First-principles data

compound, method, remark, electronic dielectric constant, static dielectric constant (electronic + ionic)
S44Ge22Se21Sb13 glass, r²SCAN+rVV10, a learned potential made the glass, 5.85, 9.59